Computed values

Calculations on Rb2NbCl6 in I4/mmm with r²SCAN+rVV10 yield a total moment μ_tot of 0.00 μB per formula unit.
With r2SCAN meta-GGA, we obtain for VCo7 in Fm-3m a net magnetic moment of 9.74 μB per formula unit.
With r²SCAN+rVV10, we obtain for Pt₄BaCs in F4̄3m, no. 216 a magnetic moment of 0.00 μB/formula unit.
Calculations on GdRaCl₅ in C2/c, no. 15 with r²SCAN+rVV10 yield a total spin moment per formula unit of 7.0 μB.
Calculations on CoLiNaS₂ in Cm, no. 8 with HSE06 hybrid DFT yield a magnetic moment per formula unit of 0.00 μB.
Calculations on tantalum hemicarbide in Pnnm, no. 58 with DFT (PBE) yield a total spin moment per formula unit of 0.00 μB.
With rev-vdW-DF2, we obtain for Ti₂SiAsTe₂ in P4̄m2, no. 115 a total spin moment of 0.00 μB/formula unit.
With r2SCAN meta-GGA, we obtain for iron dioxide in Pbca, no. 61 a total magnetic moment per formula unit of 0.00 μB.
Calculations on ZnRuAc₂ in Amm2, no. 38 with r2SCAN meta-GGA yield a net moment per formula unit of 0.00 μB.
Calculations on MnNbN in I4₁md, no. 109 with DFT (PBE) (remark: another spin order may be lower) yield a net moment of 1.75 μB/formula unit.
Calculations on InMn₂Ta in P4/mmm, no. 123 with DFT (PBEsol) (remark: doubtful; another spin order may be lower) yield a net moment per formula unit of 2.83 μB.
With rev-vdW-DF2, we obtain for GaI in Cmcm a magnetic moment of 0.00 μB/formula unit.
With r2SCAN meta-GGA, we obtain for ditantalum nitride in P3̄1m, no. 162 a net moment per formula unit of 0.00 μB.
With r2SCAN meta-GGA, we obtain for Nb₂TiSrBa₄O₁₂ in R3̄m, no. 166 a magnetic moment of 0.00 μB per formula unit.
Calculations on Fe₃Cr in R3̄m, no. 166 with r2SCAN meta-GGA (remark: not the ground state; doubtful) yield a magnetic moment per formula unit of 5.87 μB.
With r2SCAN meta-GGA, we obtain for AgMnLaSi₂ in I4̄m2, no. 119 a total magnetic moment of 4.03 μB per formula unit.
Calculations on MnTlBr₃ in Pnma, no. 62 with r²SCAN+U+rVV10 yield a net magnetic moment per f.u. of 0.00 Bohr magnetons.
Calculations on Mo2FeB2 in P4/mbm with DFT (PBEsol) (remark: other calculations of this phase find no net moment) yield a total magnetic moment of 1.76 μB per formula unit.
Calculations on SnAlKSb₂ in P3m1, no. 156 with r²SCAN+rVV10 yield a magnetic moment per formula unit of 0.00 μB.
With r2SCAN meta-GGA, we obtain for Heusler Ni₂LiGe in Fm3̄m, no. 225 a magnetic moment of 0.00 μB/formula unit.
Calculations on Sr₂TlPoO₆ in P1̄, no. 2 with r2SCAN meta-GGA yield a total moment μ_tot of 0.00 μB per formula unit.
With r²SCAN+rVV10, we obtain for Ag4HgCl7 in P-1 a net magnetic moment of 0.00 μB per formula unit.
With revPBE, we obtain for TaPbSe₂ in P6̄m2, no. 187 a total magnetic moment per formula unit of 0.00 μB.
Calculations on Al₂MnBa₂O₆ in R3̄m, no. 166 with DFT (PBEsol) (remark: another spin order may be lower) yield a net magnetic moment of 5.00 μB per formula unit.